- Y6Al2CrN3 in C2/m, no. 12: r2SCAN meta-GGA (remark: not the ground state; doubtful: the cell and its end members may not have kept one structure) Y2CrN–Y2AlN mixing energy (R-3m endmembers as reference) -6.253 meV per atom